DFT results

FeTi3S6 (space group P-31c)
functional: DFT-r2SCAN
constant-volume heat capacity at 50 K: 43 J/(mol K)
constant-volume heat capacity at 100 K: 119 J/(mol K)
constant-volume heat capacity at 200 K: 198 J/(mol K)
constant-volume heat capacity at 298 K: 224 J/(mol K)
constant-volume heat capacity at 600 K: 243 J/(mol K)
constant-volume heat capacity at 1000 K: 247 J/(mol K)